{"compound": "monoclinic Cs2LiMnCl6", "space_group": "C2/m", "method": "r2SCAN+U+rVV10", "Li quadrupolar coupling constant CQ (absolute value) [MHz]": 0.068, "frequency of the uppermost Li NQR line [MHz]": 0.036, "EFG Vzz (Mn) [×10²¹ V/m²]": -4.77, "quadrupole asymmetry parameter for manganese": 0.02, "Mn quadrupolar coupling constant CQ (absolute value) [MHz]": 38.0, "frequency of the uppermost Mn NQR line [MHz]": 11.4}
{"compound": "Li3V2O2(PO4)2", "space_group": "P-1", "method": "HSE06 hybrid DFT", "max. abs. magnetic moment per V atom (within atomic spheres) [μB]": 1.49}
{"compound": "monoclinic Cu2(HF)2(HF2)F2", "space_group": "C2/c", "method": "r2SCAN meta-GGA", "heat of formation [eV/atom]": -1.59}
{"compound": "Ta7B4C4", "space_group": "Immm", "method": "r2SCAN meta-GGA", "single-crystal elastic constant C44 [GPa]": 198, "single-crystal elastic constant C55 [GPa]": 183, "single-crystal elastic constant C66 [GPa]": 294}
{"compound": "monoclinic HfNbO3N", "space_group": "P21", "method": "HSE06 hybrid DFT", "computed E_gap [eV]": 3.74}
{"compound": "film of BaB2O4 (11-20) on tetragonal GeO2 (110)", "method": "r2SCAN+rVV10", "interfacial work of separation [J m-2]": 0.634, "closest atomic contact across the interface [angstrom]": 1.78, "potential step due to the interface dipole [eV]": -2.04}
{"compound": "monoclinic Sc3InSn2", "space_group": "C2/c", "system": "119Sn Mössbauer parameters", "method": "r2SCAN meta-GGA", "Sn IS vs. CaSnO3 or SnO2 [mm/s]": 1.99, "quadrupole splitting ΔEQ of Sn [mm/s]": -1.37, "EFG Vzz (Sn) [×10²¹ V/m²]": 16.2, "quadrupole asymmetry parameter for tin": 0.37}
{"compound": "orthorhombic Ba(NO3)Cl", "space_group": "Pnma", "system": "O vacancy (V_O), site 8d at 0.07 0.55 0.35", "method": "DD-RSH-CAM", "remark": "further charges may be stable", "ε(+2/+1) − Ev [eV]": 1.34, "Ec − ε(+2/+1) [eV]": 5.73, "ε(+1/0) − Ev [eV]": 2.21, "Ec − ε(+1/0) [eV]": 4.86}